r2SCAN+rVV10 gives CsAgYBr6 (C2) an average electron effective mass of 15.00 mₑ.
r2SCAN+U gives Cl7 Nb3 O2 Ti1 (C2/c) an average electron effective mass of 6.90 mₑ.
LAK predicts that H1 Li1 Te1 (Pmc21) (+0.75% biaxial strain in the (100) plane) (remark: doubtful) has an average electron effective mass of 0.47 mₑ.
DFT-r2SCAN predicts that O8 Ti1 Zn4 Zr1 (C2/m) has an average electron effective mass of 1.20 mₑ.